DFT results

Compound; Symmetry; Theory; Result
tetragonal CrPdAg2; P4/mmm, No. 123; HSE06; "cell volume 66.48 Å³; number of formula units Z 1"
NiAl7; Cmmm; PBE; "unit cell volume 247.6 Å³; number of atoms in the cell 16"
monoclinic Rb2AlOHF5; P2, No. 3; r2SCAN+rVV10; unit cell volume (Z = 2) 290.6 Å³
monoclinic AlBAs2; Cm, No. 8; r²SCAN; cell volume V (Z = 4) 287.9 Å³
Zr3S; P6322; PBE; unit-cell volume (Z = 2) 174.1 Å³
MgO; Fm-3m; PET-OMat-S (machine-learned potential); "unit cell volume 77.12 Å³; number of atoms in the cell 8"
InGa3Te4; P3m1; PBE+D3(BJ); "cell volume 495.8 Å³; number of formula units Z 2; volume per atom 30.99 Å³"
triclinic Cu3AgGe2S4Te2; P1, No. 1; PBE0-1/3+SOC; volume of the conventional unit cell (12 atoms) 265.8 Å³
orthorhombic Sc4AgAl3; Pmmm, No. 47; TPSS; "unit cell volume 154.5 Å³; number of atoms in the cell 8"
orthorhombic tridymite (silicon dioxide); C2221, No. 20; non-SCC DFTB (tight binding); "cell volume V 333.7 Å³; number of formula units Z 8"
orthorhombic Al5N4As; Imm2, No. 44; SG4; unit cell volume (Z = 2) 240.6 Å³
tetragonal Ti2NiAl; I4/mmm, No. 139; MEAM (force field); unit cell volume (16 atoms) 232.1 Å³
trigonal Pd9SnPb2; P-3m1, No. 164; SCAN+rVV10; "cell volume V 195.6 Å³; number of formula units Z 1"
Zn3RhGa2; Immm; HSE06; "unit cell volume (12 atoms) 195.5 Å³; volume per atom 16.29 Å³"
SrPbRu2O6; I4/mmm; r²SCAN; "cell volume (40 atoms) 491.2 Å³; volume per atom 12.28 Å³"
orthorhombic TiCoAl2; Cmcm, No. 63; r²SCAN; "cell volume V 228.2 Å³; number of atoms in the cell 16"
rhombohedral Tl3Sr2BiO8; R3m, No. 160; r²SCAN; "volume of the unit cell (hexagonal axes) 719.5 Å³; number of formula units Z 3"
tetragonal Ga2SbBi; I-42d, No. 122; LDA; conventional cell volume (16 atoms) 464.7 Å³
orthorhombic LaZn2In; Cmcm, No. 63; PET-OMat-S (machine-learned potential); "volume of the unit cell 363.4 Å³; number of formula units Z 4"
AgCu5Al2; R-3m; BLYP; "unit cell volume (hexagonal axes) 339.5 Å³; number of atoms in the cell 24"
Hf5Ni9As7; Amm2; PBE; unit cell volume (42 atoms) 617.0 Å³
tetragonal YNiGa5; P4/mmm, No. 123; r²SCAN; cell volume (7 atoms) 120.2 Å³
SnGe7; P-43m; r²SCAN; unit-cell volume (8 atoms) 194.9 Å³
trigonal ordered In0.25Ga0.75Se0.75S0.25; P3m1, No. 156; rev-vdW-DF2; "volume of the unit cell (8 atoms) 201.9 Å³; volume per atom 25.24 Å³"